r²SCAN gives the Cl 2p core level of BiGaTeCl4 in I-4 (reference: BiOCl, in space group 129) an EB measured from E_VBM of 196.88 eV, a XPS binding energy shift of 1.38 eV, an initial-state component of the XPS chemical shift of 0.95 eV and a BE shift due to core-hole screening of 0.44 eV.
PET-OMat-S (machine-learned potential) predicts that Hg2InAlCl4 in Cm (remark: doubtful: it relaxed to a cell whose proportions differ from the given one's by over 8%) has a G_VRH of 1.79 GPa, a VRH Young's modulus of 4.69 GPa, a Hill-averaged Poisson ratio of 0.311, a polycrystalline P-wave velocity of 1.299 km/s, a polycrystalline transverse sound velocity of 0.680 km/s and a θD^el of 68.09 K.
r²SCAN gives Re4Si7 in Cm, monoclinic a formation enthalpy of -0.35 eV per atom.
r²SCAN+rVV10 gives an Au(001) coating on TeO2(100) (paratellurite structure) an interfacial distance of 2.51 angstrom.
r²SCAN predicts that AgLaSi2 in P2_1/m, monoclinic has a zz component of the La electric-field-gradient tensor in its principal axis system of 3.79 ×10²¹ V/m², an electric field gradient asymmetry η at the lanthanum nucleus of 0.70, an absolute value of eQV_zz/h at the lanthanum nucleus of 18.9 MHz, a La NQR frequency ν_NQR (highest line) of 3.83 MHz, a zz component of the Ag electric-field-gradient tensor in its principal axis system of 5.90 ×10²¹ V/m² and an electric field gradient asymmetry η at the silver nucleus of 0.68.
r²SCAN+rVV10 gives a trigonal MgCl2(0001)/rhombohedral Ca2Pt3O8(0001) stack a W_sep of 0.289 J/m^2, a minimum interfacial distance of 3.17 angstrom and an interfacial dipole shift of 0.0288 eV.
r²SCAN predicts that Zr2RuZn in P4/mmm has an elastic constant C11 of 254 GPa, an elastic constant C12 of 97.4 GPa, an elastic constant C13 of 109 GPa, an elastic constant C33 of 188 GPa, an elastic constant C44 of 59.4 GPa and an elastic constant C66 of 74.3 GPa.
r²SCAN+rVV10 predicts that Fm-3m NaCl(100) on Pnma CuSbS2(001) has a W_sep of 0.277 J/m^2, a minimum interfacial distance of 3.07 angstrom and an interfacial dipole shift of 0.00344 eV.
PBEsol predicts that an AuGaSe2(101) slab in I-42m, tetragonal (5.1-Å-thick slab) has a CBM depth below vacuum of 4.06 eV.
r²SCAN gives La2LuAg in I4/mmm a calculated Eg of 0.00 eV.
r²SCAN predicts that Nb2Co4P3 in P-62m has an electron occupation of the 4d subshell per niobium atom of 4.4, a normalized first moment of the occupied Nb 4d projected density of states about EF of -3.30 eV, an electron occupation of the 3d subshell per cobalt atom of 7.9, a normalized first moment of the occupied Co 3d projected density of states about EF of -2.37 eV, an electron occupation of the 3p subshell per phosphorus atom of 3.7 and a normalized first moment of the occupied P 3p projected density of states about EF of -5.71 eV.
r²SCAN predicts that Ca5LaPd6 in Cmmm, orthorhombic has a Re(ε) at 633 nm of -10 and a dielectric loss factor ε″ at 633 nm wavelength of 11.
HSE06 + spin-orbit coupling gives electron carriers in B4MgOs3 in Cmcm, orthorhombic a thermopower S with 1e+18 carriers/cm³ at 900 K of -3 μV K⁻¹, a thermopower S with 1e+19 carriers/cm³ at 900 K of -3 μV K⁻¹, a thermopower S with 1e+20 carriers/cm³ at 900 K of -3 μV K⁻¹ and a thermopower S with 1e+21 carriers/cm³ at 900 K of 3 μV K⁻¹.
PET-MAD-S 1.6 (machine-learned potential) predicts that AsTeY2 in R-3m, rhombohedral has a G_VRH of 37.26 GPa, a VRH Young's modulus of 92.55 GPa, a C11 of 108.7 GPa, a C12 of 29.45 GPa, a C13 of 41.26 GPa and a C33 of 96.49 GPa.
r²SCAN+rVV10 predicts that a monoclinic La2SiO5(010)/cubic BP(110) stack has a W_sep of 0.70 J/m^2, a minimum interfacial distance of 1.42 angstrom and an interfacial dipole shift of -1.78 eV.
r²SCAN+rVV10 predicts that protactinium(V) chloride in C2/c, monoclinic has a minimum Pa–Cl interatomic distance of 2.48 angstrom.
r²SCAN predicts that Ga2In5Sn4 in P2/m, monoclinic has a mean Bader basin volume V_Bader of In of 26.1 Å^3, a mean Bader basin volume V_Bader of Ga of 20.3 Å^3 and a mean Bader basin volume V_Bader of Sn of 27.3 Å^3.
r²SCAN gives Nb5Mo4Al in P4/mmm a mean Bader effective charge QB of Nb of 0.50 e, a mean Bader effective charge QB of Mo of -0.61 e and a mean Bader effective charge QB of Al of -0.06 e.
HSE06+D3 predicts that ordered HgGeAs0.5P1.5 in Cmm2, orthorhombic has a mean atomic volume of 22.2 A^3/atom.
r²SCAN predicts that Co5V in Cmmm, orthorhombic has an absorption cross section per unit volume of a small sphere in water from 400 to 700 nm of 8.9 μm²/μm³ and an absorption cross section per unit volume of a small sphere in water from 700 to 1350 nm of 3.7 μm²/μm³.
r²SCAN predicts that SrGe4O9 in P321 (at 300 K) has a median vg (heat carriers, highest-κ direction) of 1.7 km/s and a median relaxation time of heat-carrying phonons along the highest-κ direction of 2.0 ps.
AMSET (on r²SCAN's bands) gives NaBaTeF in P4/nmm a photodiode electron mobility μn of 6.3 cm² V⁻¹ s⁻¹ and a photodiode hole mobility μh of 5.3 cm² V⁻¹ s⁻¹.
r²SCAN predicts that Nb4SiC2S in P-6m2 has an electron occupation of the 3p subshell per sulfur atom of 4.5 and a normalized first moment of the occupied S 3p projected density of states about EF of -5.93 eV.
HSE06 gives Br6MnRb2Sr in Fm-3m, cubic a calculated Eg of 4.92 eV.
r²SCAN gives Be3Al2Si6O18 in P6/mcc a hydrostatic pressure coefficient of the energy gap of 25.4 meV/GPa, a calculated band-gap deformation potential dE_g/d ln V of -4.72 eV, a calculated aV (lowest direct gap) of -4.85 eV and a bulk modulus of elasticity of 186 GPa. When it is measured, the bulk modulus is 176 GPa (beryl, single crystal, 298 K, adiabatic).
HISS predicts that AlMoZn2 in P4/mmm, tetragonal (+3% [100]/[001] shear strain) has a density of electronic states g(E) within roughly 0.2 eV on either side of the Fermi level of 0.330 states/eV per atom, a mean Fermi velocity ⟨vF⟩ of 6.030 10⁵ m/s, an E_strain of 4.950 meV/atom and a stress in shear of 3.717 GPa.
HSE06 + spin-orbit coupling predicts that electrons in YPd2Sb in Fm-3m has a largest ratio of power factor to scattering time at 300 K of 1.2 ×10¹⁰ W/(m K² s), a largest ratio of power factor to scattering time at 600 K of 4.3 ×10¹⁰ W/(m K² s) and a largest ratio of power factor to scattering time at 900 K of 8.1 ×10¹⁰ W/(m K² s).
r²SCAN+SOC predicts that Pb substituting for Ag in Sc2IrAg in P4/mmm (1 in 8) has a density of electronic states g(E) within roughly 0.4 eV on either side of the Fermi level of 0.553 states/eV per atom.
SevenNet-0 (machine-learned potential) predicts that Ru4SbSc3 in R-3m, rhombohedral has a wavenumber of the lowest-lying optical phonon at the Brillouin zone centre (negative if imaginary) of 90.13 cm-1.
r²SCAN+rVV10 gives a cubic BP(100)/hexagonal AlN(10-10) stack, lattice match 3 a minimum interfacial distance of 1.70 angstrom.
r²SCAN predicts that O6PdScSr2 in P2_1/c, monoclinic has a root-mean-square displacement of strontium atoms along a at 298 K of 0.087 angstrom, a root-mean-square displacement of strontium atoms along b at 298 K of 0.092 angstrom, an rms thermal displacement of Sr atoms parallel to c at 298 K of 0.087 angstrom, a root-mean-square displacement of palladium atoms along a at 298 K of 0.052 angstrom, a root-mean-square displacement of palladium atoms along b at 298 K of 0.053 angstrom and an rms thermal displacement of Pd atoms parallel to c at 298 K of 0.052 angstrom.
r²SCAN+rVV10 predicts that a TiSi2(021) [Cmcm]/rhombohedral LaAlO3(11-20) stack has a minimum interfacial distance of 1.71 angstrom and an interfacial dipole shift of 1.56 eV.